GGA-PBEsol gives Cd5STe4 in C2/m, No. 12 a unit cell volume of 514.1 Å³ and a number of formula units Z of 2.
r²SCAN gives wurtzite zinc selenide in P63mc, No. 186 a unit cell volume (4 atoms) of 90.98 Å³ and a volume per atom of 22.74 Å³.
GGA-PBEsol predicts that CoIrSc2 in Fm-3m, No. 225 has a unit cell volume (16 atoms) of 248.5 Å³ and a volume per atom of 15.53 Å³.
r2SCAN+SOC gives Al9CuAg2 in P-3m1, No. 164 a unit cell volume of 190.8 Å³ and a number of formula units Z of 1.
r2SCANh predicts that LaCaNS in R3m, No. 160 has a unit cell volume (hexagonal axes, Z = 3) of 248.6 Å³.
AM05 gives Mg3CdGe8 in R-3m a unit cell volume (hexagonal axes, 36 atoms) of 764.6 Å³ and a volume per atom of 21.24 Å³.
MACE-MPA-0 (machine-learned potential) predicts that Lu2Si2O7 (lutetium pyrosilicate) in Fd-3m, No. 227 has a unit cell volume of 870.5 Å³, a number of atoms in the cell of 88 and a volume per atom of 9.892 Å³.
r2SCAN+SOC gives MoWY2 in P4mm, No. 99 a unit cell volume of 92.64 Å³, a number of formula units Z of 1 and a volume per atom of 23.16 Å³.
vdW-DF-cx gives AuNbF6 in Fm-3m a unit cell volume of 680.6 Å³ and a number of atoms in the cell of 32.
GGA-PBE gives Cd2SiGeO6 in R3, No. 146 a unit cell volume (hexagonal axes) of 339.7 Å³, a number of formula units Z of 3 and a volume per atom of 11.32 Å³.
HSE gives C4H7I2NSe2 in Cc, No. 9 a unit cell volume of 1174 Å³ and a number of formula units Z of 4.
MACE-MPA-0 (machine-learned potential) predicts that NiPd2CoFe4 in P4/mmm, No. 123 has a unit cell volume of 102.2 Å³ and a number of formula units Z of 1.
PET-MAD-S 1.6 (machine-learned potential) predicts that Hf2CN in Pmmn, No. 59 has a unit cell volume (8 atoms) of 96.76 Å³ and a volume per atom of 12.10 Å³.
r²SCAN gives Ga2V2Nb in C2/m, No. 12 a unit cell volume (10 atoms) of 148.8 Å³.
PET-MAD-S 1.6 (machine-learned potential) gives HfZrB2 in P4/mmm a unit cell volume of 57.71 Å³ and a number of formula units Z of 1.
LDA predicts that IrCu in P-6m2, No. 187 has a unit cell volume (2 atoms) of 25.40 Å³.